Within r²SCAN+rVV10, Im-3m W(100) on R3m GeTe(11-20) (remark: this method failed a lab check: work of separation) is found to have a work of separation W_sep of 3.28 J m⁻².
monoclinic MnSbSe2I (C2/m, #12) was studied in r²SCAN+rVV10, where its K/μ equals 1.58, its longitudinal speed of sound equals 3.40 km/s, its sound velocity v_T (shear mode) equals 2.00 km/s, its Debye velocity equals 2.21 km/s, its T_Debye equals 220 K and its minimum lattice contribution to the thermal conductivity equals 0.46 W m-1 K-1.
the InGaP (In fraction 0.3125)/AlAs interface (substrate: GaAs(001)) was studied in HSE06 + spin-orbit coupling, where its ΔE_c (AlAs relative to In0.3125Ga0.6875P) equals -0.134 eV, its ΔE_v (In0.3125Ga0.6875P relative to AlAs) equals 0.145 eV, its calculated bandgap of In0.3125Ga0.6875P equals 1.960 eV and its calculated bandgap of AlAs equals 1.971 eV.
rhombohedral CsNa2TlCl6 (R3, #146) was studied in r²SCAN+rVV10, where its hole effective mass m_h* in the (001) plane equals 3.8 m_0.
Within DFT-r2SCAN, tetragonal BaSr4Mg (P4/mmm, #123) is found to have a net spin moment of 0.0 μ_B/atom.
Pmmn Cu3Sn(100) on P3121 GeO2(10-10) was studied in r²SCAN+rVV10, where its smallest cross-interface atomic separation equals 2.06 angstrom.
A neutral Pt vacancy (next to 12 Pt) in MoPt7 (I4/mmm) (40-atom cell) was studied in optB88-vdW, where its electronic DOS in a window of about ±0.4 eV centered on the Fermi energy equals 1.157 states/eV per atom.
Within r²SCAN + spin-orbit coupling, free carriers (electrons) in alpha-calcium pentafluoroaluminate (C2/c, #15) is found to have a maximum PF/τ at 300 K of 3.2 ×10¹⁰ W/(m K² s), a maximum PF/τ at 600 K of 8.9 ×10¹⁰ W/(m K² s) and a maximum PF/τ at 900 K of 16 ×10¹⁰ W/(m K² s).
Cd substituting for Zn in La6CoZn2 (P-62m) (1 in 6) was studied in WC (remark: doubtful: it includes the strain energy of another functional's geometry), where its energy of substitution equals -0.1 eV.
Nb2Ni5 (Ibam) was studied in DFT-r2SCAN, where its calculated band-gap energy equals 0.0 eV.
cubic BaScB12 (Fm-3m, #225) was studied in DFT-r2SCAN, where its Ba 5d projected DOS at the Fermi level (states/eV per Ba atom) equals 0.075, its Sc 3d projected DOS at the Fermi level (states/eV per Sc atom) equals 0.90 and its B 2p projected DOS at the Fermi level (states/eV per B atom) equals 0.034.
Within DFT-PBEsol, Ti3GaC (Cmcm) (-0.8% uniaxial strain along [001]) is found to have an average volume per atom of 14 A^3/atom.